According to r2SCAN+D4, neodymium aluminate (R-3c) has a unit cell volume (hexagonal axes) of 316.2 Å³ and a number of formula units Z of 6. At the r2SCAN level, Na<sub>2</sub>SrMgP<sub>2</sub>O<sub>8</sub> (C2/c) shows a unit cell volume (Z = 4) of 647.4 Å³. According to PBEsol, A15 triniobium aluminide has a volume of the unit cell of 135.8 Å³ and a number of atoms in the cell of 8. According to r2SCAN, zinc-blende aluminum antimonide has a unit cell volume (Z = 4) of 235.7 Å³. At the SevenNet-l3i5 (machine-learned potential) level, Ir<sub>3</sub>RuO<sub>8</sub> (Cmmm) shows a conventional cell volume (Z = 2) of 262.9 Å³. According to HISS, Mo6B2Ge (P312) has a volume of the conventional unit cell of 131.7 Å³, a number of formula units Z of 1 and a volume per atom of 14.63 Å³. According to r2SCAN, Sn3Ge3Se5Te (P3m1) has a unit cell volume of 318.3 Å³ and a number of atoms in the cell of 12. At the r2SCAN+rVV10 level, alpha-Sn (Fd-3m) shows a unit-cell volume (8 atoms) of 279.2 Å³. According to PET-OMat-S (machine-learned potential), VNi<sub>2</sub>Si (Pmm2) has a cell volume V of 46.39 Å³ and a number of atoms in the cell of 4. At the r2SCAN level, C (Fd-3m) shows a unit-cell volume (8 atoms) of 45.16 Å³. At the r2SCAN level, AlCr<sub>2</sub>N (P6<sub>3</sub>/mmc) shows a conventional cell volume of 92.55 Å³, a number of atoms in the cell of 8 and a volume per atom of 11.57 Å³. At the SevenNet-0+D3(BJ) (machine-learned potential) level, MgB<sub>2</sub>Cl<sub>8</sub> (P-3m1) shows a conventional cell volume of 271.2 Å³, a number of formula units Z of 1 and a volume per atom of 24.66 Å³.